Simulation summary

r2SCAN0 gives double perovskite Sr2AlTaO6 (Fm-3m) a cell volume V (Z = 4) of 464.4 Å³ and a volume per atom of 11.61 Å³.